* rhombohedral YNiCl [R-3m, no. 166]: r2SCAN+rVV10 volume of the unit cell (hexagonal axes) 396.4 Å³, number of atoms in the cell 18
* monoclinic BaGa₂As [Cm, no. 8]: r2SCAN+rVV10 conventional cell volume (16 atoms) 402.2 Å³, volume per atom 25.14 Å³
* Cs2Li3InO4 [P42/nnm]: DFT (r2SCAN) conventional cell volume (20 atoms) 322.8 Å³, volume per atom 16.14 Å³
* tetragonal CdCu [P4mm, no. 99]: PET-OMAD-S (machine-learned potential) volume of the conventional unit cell 92.70 Å³, number of atoms in the cell 6